Computed values

| Formula | Space group | System | Method | Remark | Result |
|---|---|---|---|---|---|
| In2Al8P5Sb5 | Cm | - | PBE+D3 | - | hole conductivity effective mass (directional harmonic mean) 0.320 m₀ |
| CaCrS₄ (calcium chromium sulfide) | I4₁/amd | - | DFT-PBEsol | without LO-TO splitting | highest phonon wavenumber at q = 0 (without LO–TO splitting) 539 cm-1 |
| I1 Nb1 Te4 | P1̄ | - | r2SCAN+D4 | - | formation energy from the elements -0.4 eV/atom |
| WGeSi | C2/m | Ga substituting for Si, 1 in 12 | DFT-r2SCAN | - | mean density of states in a window of roughly ±0.4 eV centred on EF 0.167 states/eV per atom |
| Al-doped 3C-SiC (10^19.2 cm⁻³) grown at 1600 °C with an anion share of 1 | - | - | VASP (PBEsol with hybrid band edges) | - | log10 of the hole concentration in cm⁻³ 19.08; acceptor binding energy 0.0839 eV; dopant supersaturation -0.141 eV |
| NbMoI₈ (niobium molybdenum iodide) | Ccc2 | - | r2SCAN+rVV10 | - | computed Eg^dir 0.13 eV |
| As6 Hg1 P8 Pb1 | Pnma | temperature: 300 | Boltzmann equation in PET-MAD, on a structure that the potential relaxed and DFT didn't | - | 4-phonon scattering normalised by total scattering for heat-transporting modes at 300 K (phonon Boltzmann equation, MLFF) 7 %; phonon mean free path at 50% cumulative lattice thermal conductivity at 300 K (BTE, machine-learning potential) 13.9 nm; MLIP lattice thermal conductivity in the a direction at 300 K from the phonon BTE 0.38 W/m·K; phononic thermal conductivity κph parallel to the crystallographic b axis at 300 K from the BTE with a machine learning potential (MLP) 1.98 W/m·K; κL along c at 300 K (MLIP-BTE) 0.33 W/m·K |
| TaTiSi (tantalum titanium silicide) | P3m1 | - | DFT-PBEsol | - | lowest zone-center optical phonon frequency (negative if imaginary) 56.91 cm-1 |
| TiPtAl₂ intermetallic | P3m1 | - | PET-MAD-S 1.6 (machine-learned potential) | - | volume 16 Å^3/atom |
| WOSCl | C2 | gap: HSE06, wavelength: 589, thickness: 500 | r2SCAN+rVV10 | - | computed Kane parameter Ep for the transition across the lowest direct bandgap 0.00 eV |
| Sr₂MgAl₃ intermetallic | R3̄m | - | DFT-r2SCAN | - | flat-surface absorptance averaged over the solar spectrum 35 %; −ε1/ε2 at 555 nm 0.54; reflectance (555 nm) 60 %; luminous transmittance in daylight (10 nm film) 31 %; difference in reflectivity between polarization directions at a wavelength of 555 nm 4 points; ωp,mid/ωp,max (principal values) 1 |
| Br1 Lu1 Te1 | P4/mmm | - | r2SCAN+rVV10 | - | volumetric mass density 6.56 g/cm^3; formation energy ΔEcp relative to the most competing phases 142 meV atom⁻¹; cohesive energy Ec 4.49 eV/atom |
| double perovskite Ca₂CrReO₆ | - | - | DFT-r2SCAN | - | volumetric mass density 6.15 g/cm^3; formation energy ΔEcp relative to the most competing phases -22 meV atom⁻¹; cohesive energy Ec 5.82 eV/atom; Fermi-level density of states 0.15 per eV per atom |
| AuSn2Sb2 | C222 | - | PET-OMat-S (machine-learned potential) | without LO-TO splitting | highest phonon wavenumber at q = 0 (without LO–TO splitting) 114 cm-1 |
| CdFeCl₄ (cadmium iron chloride) | C2/m | 2D slab, 1 layer | rev-vdW-DF2 | - | cleavage energy Ecl 0.2 J/m^2 |
| ZnCl₂ (zinc chloride) | R3̄m | 2D slab, 2 layers | PET-OMat-S+D3(BJ) (machine-learned potential) | - | cleavage energy Ecl 0.2 J/m^2 |